DFT results

silver chromium titanium sulfide (Ag2Cr2TiS6) (space group P-31m) was studied in r²SCAN, where its Néel temperature equals 37 K, its magnetic transition temperature from mean-field theory (MFT) equals 63 K, its Curie–Weiss θ equals 40 K, its bandwidth of spin-wave excitations equals 19 meV, its largest spin-wave velocity equals 1.9 km s⁻¹ and its slowest spin-wave velocity v_sw equals 1.3 km s⁻¹. Within r²SCAN, strontium tin silicide (Sr4Sn5Si2) (space group P2/m) is found to have a volume per atom of 30.0 Å^3/atom. Within r2SCAN+U, barium chromium molybdenum oxide (Ba3Cr2MoO9) (space group P6_3/mmc) (at 600 K) is found to have a κ_lat of 3.3 W/m-K, an isotopically pure lattice thermal conductivity of 3.3 W/m-K, a lattice thermal conductivity at a crystallite size of 100 nm of 2.5 W/m-K, a lattice thermal diffusivity of 1.1 mm²/s, a constant-volume heat capacity of 2.95 MJ/(m³ K) and a specific-heat-weighted anharmonic phonon linewidth in percent of frequency of 2.9. manganese aluminum boride (MnAlB) (space group C2/m) was studied in PBEsol+DMFT, where its largest persistent d-electron local moment in the paramagnet equals 0.191 μB, its max. instantaneous d moment equals 1.868 μB and its m*/m_band equals 1.341.